[r2SCAN] Sc4RuAg (space group P4/mmm), Pt substituting for Ru, 1 in 4: mean density of states in a window of roughly ±0.4 eV centred on EF = 1.169 states/eV per atom
[r2SCAN] Sc2Ni2Bi (space group P4/mbm): average Sc Bader charge = 1.50 e, average Ni Bader charge = -1.14 e, average Bi Bader charge = -0.72 e
[r2SCAN with HSE06 band edges] LiH (space group Fm-3m), H vacancy: ZPL position for hole capture by a center of charge 0 = 2.82 eV, lattice reorganization energy λ (h⁺ capture, initial q = 0) = 0.90 eV, average phonon energy ⟨ħω⟩ for hole trapping at a defect of charge 0 = 101 meV, Huang–Rhys factor S (lower bound, hole capture, q = 0) = 9.0, classical barrier for nonradiative hole capture in charge state 0 = 1.01 eV, photoluminescence peak energy for radiative recombination of a valence-band hole with the defect in charge state 0 = 1.91 eV
[r2SCAN with the coupling to phonons] ThSbTe (space group P4/nmm): r2SCAN Sommerfeld coefficient = 4.28 mJ/(mol K²)
[r2SCAN] Mg6Cu7 (space group R-3m): shear modulus G = 32.4 GPa, Young's modulus (Y) = 86.2 GPa, ν = 0.33, mass per unit volume = 4.99 g/cm3, bulk modulus (K) = 84.0 GPa, AU = 0.58
[r2SCAN] V4NiPd (space group Cmmm), -3% biaxial strain in the (001) plane: calculated VBM–CBM gap = 0.0 eV
[r2SCAN+rVV10] amorphous Si30B42N21H7 (at.%, 2.657 g/cm3) (remark: a learned potential made the glass): phonon heat capacity Cv(100 K) in the harmonic approximation = 0.206 kJ/(kg K), phonon heat capacity Cv(150 K) in the harmonic approximation = 0.390 kJ/(kg K), phonon heat capacity Cv(200 K) in the harmonic approximation = 0.565 kJ/(kg K), phonon heat capacity Cv(250 K) in the harmonic approximation = 0.720 kJ/(kg K), phonon heat capacity Cv(300 K) in the harmonic approximation = 0.852 kJ/(kg K), phonon heat capacity Cv(400 K) in the harmonic approximation = 1.05 kJ/(kg K)
[r2SCAN] magnesium germanium phosphide (MgGeP2) (space group I-42d), (1 0 1) surface, a half layer of P termination above Mg: E_surf = 1.0 J/m2